Simulation summary

When F6 Hg3 Mo1 Te2 (C2/m) is calculated with r2SCAN+U+rVV10 shifted to the HSE06 gap, the theoretical onset above band gap is 0.65 eV, the onset of direct absorption at 10 per μm is 3.34 eV, the direct absorption at 589 nm is 0.34 per μm and the efficiency of an ideal solar cell 0.5 μm thick by direct absorption is 10.3 %.
We ran r2SCAN+rVV10 on Rb2Cd2USe4 (C2/m) and found that its energy of formation is -1.15 eV per atom.
We ran r2SCAN on Y4IrIn (F-43m) and found that its bulk modulus is 68 GPa.
We ran r2SCAN+rVV10 and r2SCAN on AuAsTe (Pca21) (remark: signs depend on the cell's orientation) and found that its piezoelectric strain coefficient (d15) is 1.8 pC/N, its piezoelectric strain coefficient (d24) is 5.0 pC/N, its piezoelectric strain coefficient (d31) is -3.9 pC/N, its piezoelectric strain coefficient (d32) is 0.5 pC/N and its piezoelectric strain coefficient (d33) is 2.2 pC/N.
We ran phonons at Γ and the response to a field (r2SCAN+rVV10) on Cu2 Ge1 Mg1 Te4 (I-42m) (temperature: 900, bands: hse06, carriers: holes, doping: 19) and found that its static permittivity, as AMSET was given it is 13.9 and its polar phonon's effective energy is 28 meV.
When p-type carriers in Ba1 O6 Sc2 Sr2 (I4/mmm) is calculated with HSE06 with spin–orbit coupling, the highest power factor over relaxation time (300 K) is 8.0 ×10¹⁰ W/(m K² s), the highest power factor over relaxation time (600 K) is 22 ×10¹⁰ W/(m K² s) and the highest power factor over relaxation time (900 K) is 36 ×10¹⁰ W/(m K² s).
We ran r2SCAN+rVV10 on Au4 Ba1 Bi4 (P42/nmc) and found that its electrons per atom (filled shells, Ba 5p) is 6.0, its band centre from the Fermi level (filled shells, Ba 5p) is -14.71 eV, its electrons per atom (filled shells, Au 5d) is 9.7, its band centre from the Fermi level (filled shells, Au 5d) is -4.85 eV, its electrons per atom (filled shells, Bi 6s) is 1.9 and its band centre from the Fermi level (filled shells, Bi 6s) is -11.11 eV.
We ran r2SCAN+rVV10 on a ZrGe (001)/TaN (10-11) [P-6m2] junction and found that its work of separation is 3.47 J/m², its shortest distance across is 2.40 Å and its contact potential is -0.49 eV.
When electrons in BaMo2O5(SeO3)2 (Cmc21) is calculated with r2SCAN with spin–orbit coupling, the Seebeck coefficient at 900 K (doping 1e+18 per cm³) is -737 μV/K, the Seebeck coefficient at 900 K (doping 1e+19 per cm³) is -538 μV/K, the Seebeck coefficient at 900 K (doping 1e+20 per cm³) is -340 μV/K and the Seebeck coefficient at 900 K (doping 1e+21 per cm³) is -137 μV/K.
We ran LDA on Ga2 I4 Se1 (I4/mmm) and found that its volume is 32.6 Å³ per atom.
We ran HSE06 with spin–orbit coupling on Si2BP (I-42d) and found that its undoped Seebeck coefficient (600 K) is -48 μV/K and its undoped Seebeck coefficient (900 K) is -13 μV/K.
When Ge5 Pb3 (Amm2) ((010) plane strained biaxially by +2.25%, remaining dimensions unchanged) is calculated with r2SCAN, the mean distance to the nearest neighbour is 2.637 Å, the shortest distance from Pb to its first shell of neighbours is 2.730 Å and the longest distance from Pb to its first shell of neighbours is 2.940 Å.